Computed values

Ti$_2$PtAuAl$_2$ (P$\bar{6}$m2)
functional: r2SCAN meta-GGA
formation energy relative to the convex hull: 0.0 meV atom⁻¹
E$_{coh}$ per atom: 5.05 eV per atom
N(E$_F$): 0.43 per eV per atom
band value of the electronic specific heat coefficient: 6.06 mJ/(mol K²)
theoretical density: 9.44 g/cm3
formation energy with SOC: -0.788 eV per atom

ScZrIr$_6$ (P4/mmm)
functional: r2SCAN meta-GGA
formation energy relative to the convex hull: 9 meV atom⁻¹
E$_{coh}$ per atom: 7.28 eV per atom
N(E$_F$): 1.00 per eV per atom
band value of the electronic specific heat coefficient: 18.88 mJ/(mol K²)
theoretical density: 17.54 g/cm3
formation energy with SOC: -0.715 eV per atom

Y$_5$Co$_2$Te (I4/mcm)
functional: r2SCAN meta-GGA
formation energy relative to the convex hull: 55 meV atom⁻¹
E$_{coh}$ per atom: 4.45 eV per atom
N(E$_F$): 0.59 per eV per atom
band value of the electronic specific heat coefficient: 11.20 mJ/(mol K²)
theoretical density: 5.79 g/cm3
formation energy with SOC: -0.411 eV per atom

Y$_8$NSe$_4$S$_3$ (R$\bar{3}$m)
functional: r2SCAN meta-GGA
formation energy relative to the convex hull: 28 meV atom⁻¹
E$_{coh}$ per atom: 5.63 eV per atom
N(E$_F$): 0.37 per eV per atom
band value of the electronic specific heat coefficient: 13.9 mJ/(mol K²)
theoretical density: 5.43 g/cm3

Nb$_3$MoSeS$_7$ (R3m)
functional: r2SCAN+rVV10
formation energy relative to the convex hull: 15 meV atom⁻¹
E$_{coh}$ per atom: 5.34 eV per atom
N(E$_F$): 0.45 per eV per atom
band value of the electronic specific heat coefficient: 12.8 mJ/(mol K²)
theoretical density: 4.80 g/cm3

LaPdPtIn$_2$ (P4/nmm)
functional: r2SCAN meta-GGA
formation energy relative to the convex hull: 56 meV atom⁻¹
E$_{coh}$ per atom: 4.54 eV per atom
N(E$_F$): 0.64 per eV per atom
band value of the electronic specific heat coefficient: 7.55 mJ/(mol K²)
theoretical density: 9.74 g/cm3
formation energy with SOC: -0.827 eV per atom

Fe$_3$B$_4$ (Immm)
functional: r2SCAN meta-GGA
formation energy relative to the convex hull: 72 meV atom⁻¹
E$_{coh}$ per atom: 5.69 eV per atom
N(E$_F$): 0.26 per eV per atom
band value of the electronic specific heat coefficient: 4.34 mJ/(mol K²)
theoretical density: 6.46 g/cm3

Sc$_3$ZrFe$_8$ (R3m)
functional: r2SCAN meta-GGA
formation energy relative to the convex hull: 0.0 meV atom⁻¹
E$_{coh}$ per atom: 4.78 eV per atom
N(E$_F$): 0.28 per eV per atom
band value of the electronic specific heat coefficient: 7.9 mJ/(mol K²)
theoretical density: 6.36 g/cm3